Simulation summary

| formula | space group | theory | result |
|---|---|---|---|
| antiperovskite Ca3NBi | Pm-3m | DFT (PBEsol) | conventional cell volume (Z = 1) 114.3 Å³; volume per atom 22.85 Å³ |
| LiYTe₂ | C2/m | HSE06 hybrid DFT | conventional cell volume (Z = 4) 496.3 Å³ |
| Ga₃B₂As₄Sb | Imm2 | HSE06 hybrid DFT | volume of the unit cell 397.2 Å³; number of formula units Z 2 |
| Ba3SrHf2O8 | Amm2 | r2SCAN meta-GGA | conventional cell volume 455.0 Å³; number of formula units Z 2 |
| TaNbCN | P4/mmm | PET-MAD-S 1.6 (machine-learned potential) | unit cell volume 44.00 Å³; number of atoms in the cell 4; volume per atom 11.00 Å³ |
| Nb₃Mo₅ | Cmmm | HSE06 hybrid DFT | unit cell volume 258.6 Å³; number of atoms in the cell 16; volume per atom 16.16 Å³ |
| PSnF₇ | P1̄ | rVV10 | volume of the unit cell (Z = 2) 226.8 Å³ |
| LiNiMnO₄ | Imma | r2SCAN meta-GGA | unit cell volume (28 atoms) 265.4 Å³ |
| LaOs₂GeSi | I4mm | r²SCAN+rVV10 | unit-cell volume 181.9 Å³; number of formula units Z 2; volume per atom 18.19 Å³ |
| hexagonal P₄O₁₀ | - | r²SCAN+D3 | cell volume (hexagonal axes, Z = 6) 1156 Å³; volume per atom 13.76 Å³ |
| RbCdF3 | I4/mcm | r²SCAN+rVV10 | unit-cell volume (20 atoms) 336.0 Å³ |
| CsPdBr3 | C2/m | DFT (PBEsol) | unit cell volume 716.2 Å³; number of atoms in the cell 20; volume per atom 35.81 Å³ |
| Ga2Al3As5 | I-4m2 | PET-OMat-S (machine-learned potential) | unit-cell volume 472.9 Å³; number of atoms in the cell 20 |
| RhAsSe | P2₁3 | PET-OMAD-S (machine-learned potential) | volume of the conventional unit cell 207.7 Å³; number of formula units Z 4 |
| TlNpBr₅ | C2/c | r²SCAN+rVV10 | unit-cell volume 964.3 Å³; number of atoms in the cell 28; volume per atom 34.44 Å³ |
| Be4Al5V3O16 | Pm | r²SCAN+U | cell volume V 242.5 Å³; number of atoms in the cell 28 |
| Ga₄Al₄Te₃SeS₄ | P3m1 | HSE06+D3 | unit cell volume (16 atoms) 415.3 Å³; volume per atom 25.96 Å³ |
| (C₄H₄N₂)(C₂I₂) | C2/m | rev-vdW-DF2 | volume of the conventional unit cell 439.3 Å³; number of formula units Z 2; volume per atom 15.69 Å³ |
| Cu₃AsSeS₃ | R3m | PET-OMat-S (machine-learned potential) | cell volume (hexagonal axes) 467.8 Å³; number of formula units Z 3 |
| C4Cl6 | C2/m | PET-MAD-S 1.6+D3(BJ) (machine-learned potential) | unit cell volume 503.4 Å³; number of atoms in the cell 20 |
| YZnAs | P6̄m2 | optB88-vdW | unit cell volume 61.58 Å³; number of formula units Z 1 |
| InGaV2O8 | P-3m1 | PBE+U | volume of the unit cell (12 atoms) 162.6 Å³ |
| Pb₂Cd₃STe₄ | R3m | HSE06 hybrid DFT | unit cell volume (hexagonal axes, 30 atoms) 1134 Å³ |
| Lu₂O₂(SO₄) | C2/c | r2SCAN meta-GGA | unit-cell volume (36 atoms) 403.6 Å³ |
| Cd₂P₃I | C2/c | MACE-MPA-0+D3(BJ) (machine-learned potential) | volume of the conventional unit cell 565.7 Å³; number of formula units Z 4 |
| Ru₅NiIr₅Co | Imm2 | PET-OMat-S (machine-learned potential) | volume of the conventional unit cell 328.2 Å³; number of atoms in the cell 24 |
| InAlPAs | R3m | revPBE+D3 | cell volume V (hexagonal axes) 291.3 Å³; number of formula units Z 3 |
| V₃W₅ | P4/mmm | HSE06 hybrid DFT | unit cell volume (Z = 1) 117.3 Å³; volume per atom 14.66 Å³ |
| rock-salt LaSe | Fm-3m | r²SCAN+rVV10 | unit cell volume (8 atoms) 224.8 Å³ |
| NaMg4Te4I | P213 | r²SCAN+rVV10 | unit cell volume 1326 Å³; number of atoms in the cell 40 |
| ordered Ba₀.₈Sr₀.₂Te | R3̄m | r2SCAN meta-GGA | cell volume V (hexagonal axes) 1282 Å³; number of atoms in the cell 30 |
| o-HfO₂ | Pca2₁ | BLYP | cell volume V (12 atoms) 141.1 Å³ |